DFT results

Q: What does r²SCAN give for Li3LaBi2S6 (space group C2/m)?
A: The conventional cell volume (Z = 2) is 533.5 Å³ and the volume per atom is 22.23 Å³.

Task: estimate the r2SCANh result for Ag4HgGe2S7 (space group Cc).
Answer: cell volume V 1270 Å³ and number of atoms in the cell 56

Task: estimate the SevenNet-l3i5 (machine-learned potential) result for SnPbZn2SeTe3 (space group Pm).
Answer: conventional cell volume (Z = 1) 254.1 Å³

Task: estimate the SevenNet-0 (machine-learned potential) result for Cs2BaIrO4 (space group I-4m2) (remark: not the ground state).
Answer: cell volume V 346.5 Å³ and number of atoms in the cell 16

Q: What does SevenNet-l3i5 (machine-learned potential) give for Mg2GeSiAs4 (space group I-4)?
A: The volume of the unit cell is 398.6 Å³, the number of atoms in the cell is 16 and the volume per atom is 24.91 Å³.

Task: estimate the DFT-LDA result for SnGeSe2 (space group P4mm).
Answer: unit cell volume (4 atoms) 94.62 Å³

Q: What does r²SCAN give for Ba2AgWO6 (space group C2/m)?
A: The cell volume V is 589.2 Å³, the number of atoms in the cell is 40 and the volume per atom is 14.73 Å³.

Q: What does r²SCAN give for La3Ga4Al7 (space group C2/m)?
A: The conventional cell volume (28 atoms) is 574.8 Å³ and the volume per atom is 20.53 Å³.

Task: estimate the GGA-PBEsol result for L12 FeNi3.
Answer: volume of the unit cell 42.44 Å³ and number of atoms in the cell 4

Task: estimate the r²SCAN result for Sr6TaO8 (space group Fm-3m).
Answer: unit cell volume (Z = 4) 1057 Å³

Q: What does r2SCAN+rVV10+SOC give for BaSrPb4As4 (space group P2/m)?
A: The unit cell volume is 307.1 Å³, the number of formula units Z is 1 and the volume per atom is 30.71 Å³.

Q: What does r2SCAN+rVV10 give for Cs2NaBAs2 (space group Immm)?
A: The unit cell volume (Z = 2) is 416.3 Å³.

Q: What does GGA-PBE give for Cs2SiP2 (space group Ibam)?
A: The unit-cell volume is 686.6 Å³ and the number of atoms in the cell is 20.

Task: estimate the MACE-MPA-0 (machine-learned potential) result for SnC (space group P3m1).
Answer: conventional cell volume 323.3 Å³ and number of atoms in the cell 20

Q: What does PET-MAD-S 1.6 (machine-learned potential) give for CaCu2GeSe4 (space group I-42m)?
A: The conventional cell volume is 383.2 Å³ and the number of atoms in the cell is 16.

Q: What does PET-OMat-S (machine-learned potential) give for triiron aluminide (Fe3Al) (space group Cmcm)?
A: The unit-cell volume is 193.8 Å³ and the number of atoms in the cell is 16.

Task: estimate the r²SCAN result for PbCdUO6 (space group P312).
Answer: volume of the conventional unit cell (Z = 1) 124.3 Å³

Q: What does GGA-PBEsol give for Cu3PTe4 (space group P-43m)?
A: The unit cell volume is 200.5 Å³ and the number of atoms in the cell is 8.

Task: estimate the r2SCAN+rVV10 result for CoIr5 (space group P4/mmm).
Answer: cell volume (6 atoms) 81.42 Å³

Q: What does WC give for Mg3SnO (space group Pm-3m)?
A: The cell volume V (5 atoms) is 82.80 Å³.

Q: What does GGA-PBEsol give for AgMg2GaO4 (space group I-42m)?
A: The conventional cell volume (16 atoms) is 201.7 Å³.

Q: What does GGA-PBEsol give for Nb2W (space group I4/mmm)?
A: The cell volume (6 atoms) is 100.7 Å³.

Q: What does GGA-PBEsol give for Sr3CaHg2Ge2 (space group P-4m2)?
A: The unit cell volume is 220.6 Å³, the number of formula units Z is 1 and the volume per atom is 27.58 Å³.

Task: estimate the r²SCAN result for CsCl-type MnRh.
Answer: cell volume V (Z = 1) 27.94 Å³ and volume per atom 13.97 Å³

Q: What does HSE give for HfRuCoGa (space group F-43m)?
A: The unit cell volume is 227.9 Å³, the number of formula units Z is 4 and the volume per atom is 14.24 Å³.

Task: estimate the r²SCAN result for SrTa4O11 (space group P6322).
Answer: volume of the unit cell 421.9 Å³ and number of formula units Z 2

Q: What does r²SCAN give for rock-salt zirconium monocarbide?
A: The cell volume V (Z = 4) is 104.6 Å³ and the volume per atom is 13.07 Å³.

Task: estimate the LAK result for Al3N2Sb (space group P3m1).
Answer: cell volume 99.41 Å³ and number of formula units Z 1

Q: What does optB88-vdW give for MgLaGe2 (space group P4/mmm)?
A: The cell volume V (4 atoms) is 94.16 Å³.

Task: estimate the DFT-LDA result for Nb2Mo4IrPt (space group Pm).
Answer: cell volume V 123.4 Å³ and number of formula units Z 1

Q: What does DFT-LDA give for InBiSc2Te6 (space group Pm)?
A: The volume of the conventional unit cell is 298.5 Å³ and the number of atoms in the cell is 10.

Q: What does HSE give for silver aluminum disulfide (AgAlS2) (space group P-4m2)?
A: The cell volume V (Z = 1) is 85.19 Å³.